| crystal | symmetry | method | result |
|---|---|---|---|
| monoclinic VAsO2 | C2/m, No. 12 | r2SCAN+U | elastic tensor component C11 190 GPa; elastic tensor component C12 60.3 GPa; elastic tensor component C13 96.5 GPa; elastic tensor component C22 241 GPa; elastic tensor component C23 69.6 GPa; elastic tensor component C33 391 GPa |
| tetragonal Al4Ni15W | P4/mmm, No. 123 | r²SCAN | Vzz at the W nucleus 4.15 ×10²¹ V/m²; electric field gradient asymmetry η at the tungsten nucleus 0.00 |